Simulation summary

DFT-r2SCAN predicts that MgCd3Ta4Cu16 (P-43m) has a unit cell volume of 327.8 Å³ and a number of formula units Z of 1.
DFT-r2SCAN gives LaInO3 (P63cm) a cell volume of 470.7 Å³, a number of atoms in the cell of 30 and a volume per atom of 15.69 Å³.
DFT-r2SCAN predicts that ScHfRh (P4/nmm) has a unit cell volume (Z = 2) of 113.3 Å³.
DFT-r2SCAN predicts that BaCu9Sn4 (I4/mcm) has a unit cell volume (Z = 4) of 940.2 Å³.
DFT-HSE06 predicts that baddeleyite-type niobium oxynitride has a unit cell volume (12 atoms) of 126.7 Å³.
r²SCAN+D4 gives Sb3AsS6 (Pmc2_1) a volume of the conventional unit cell of 484.2 Å³ and a number of atoms in the cell of 20.
SevenNet-l3i5 (machine-learned potential) predicts that Au7Pt2 (P-31m) has a unit cell volume (Z = 1) of 156.6 Å³.
DFT-r2SCAN predicts that zircon-type scandium arsenate has a unit cell volume (Z = 4) of 276.7 Å³.
r²SCAN+U predicts that Li3NiCr2O6 (P-1) has a unit cell volume of 103.3 Å³ and a number of atoms in the cell of 12.
rev-vdW-DF2 gives α-molybdenum ditelluride a cell volume V (6 atoms) of 153.2 Å³ and a volume per atom of 25.53 Å³.
PET-OMAD-S (machine-learned potential) gives MgAg2Al (Fm-3m) a conventional cell volume (Z = 4) of 266.4 Å³.
optPBE-vdW gives potassium plumbate (Cmc2_1) a unit-cell volume (Z = 4) of 461.5 Å³.
PBE+U predicts that Gd3Au6Ga2 (Im-3m) has a cell volume V (44 atoms) of 965.4 Å³.
DFT-PBEsol predicts that AgSnSb (F-43m) has a cell volume V (Z = 4) of 305.4 Å³.
DFT-r2SCAN predicts that NaNiVO5 (P-1) has a unit cell volume (Z = 2) of 178.7 Å³ and a volume per atom of 11.17 Å³.
DFT-r2SCAN predicts that indium monosulfide (Pnnm) has a unit cell volume (Z = 4) of 198.7 Å³.
r²SCAN+rVV10 gives GdIn7Se20 (P21) a cell volume V (Z = 2) of 1600 Å³.
PET-OMAD-S+D3(BJ) (machine-learned potential) gives BiNbC2 (P6_3mc) (remark: doubtful: it relaxed to a cell whose proportions differ from the given one's by over 8%) a unit cell volume of 138.5 Å³ and a number of atoms in the cell of 8.
DFT-r2SCAN gives Co2OBr2 (I-4m2) a cell volume V of 205.6 Å³, a number of atoms in the cell of 10 and a volume per atom of 20.56 Å³.
DFT (LDA) predicts that AlB2-type ScB2 (P6/mmm) has a unit cell volume (3 atoms) of 28.69 Å³ and a volume per atom of 9.565 Å³.
r²SCAN+U predicts that Cu3Ni2TaO6 (C2/m) has a unit-cell volume (24 atoms) of 277.7 Å³.
MS2 predicts that Er2CdS4 spinel has a conventional cell volume (56 atoms) of 1375 Å³ and a volume per atom of 24.55 Å³.
DFT-PBE gives GeZr2NbO8 (P-4m2) a volume of the conventional unit cell (Z = 1) of 136.7 Å³.
r²SCAN+rVV10 predicts that PbSn (Pmna) has a volume of the conventional unit cell of 303.0 Å³, a number of formula units Z of 4 and a volume per atom of 37.88 Å³.
revPBE+D3 gives rhombohedral cesium germanium chloride (R3m) a cell volume V (hexagonal axes, Z = 3) of 485.2 Å³.
BEEF-vdW gives vanadyl phosphate (P4/nmm) a cell volume of 178.6 Å³ and a number of formula units Z of 2.
PET-OMAD-S (machine-learned potential) predicts that cadmium oxide (Pm-3m) has a unit cell volume of 24.03 Å³ and a number of atoms in the cell of 2.
DFT-PBEsol predicts that Mo3Al2 (P4/mbm) has a cell volume (Z = 2) of 150.0 Å³ and a volume per atom of 15.00 Å³.
SOGGA gives LaAg3Sb2 (P-3m1) a volume of the unit cell (Z = 1) of 134.0 Å³ and a volume per atom of 22.33 Å³.
DFT-r2SCAN gives La2GeMoO8 (I-4) a unit cell volume (24 atoms) of 327.6 Å³.
bond-order (force field) predicts that ordered CdSe0.5Te0.5 (R3m) has a unit cell volume (hexagonal axes, 12 atoms) of 367.9 Å³.
DFT-r2SCAN predicts that cadmium silicon arsenide (P-4m2) has a cell volume V of 96.20 Å³ and a number of atoms in the cell of 4.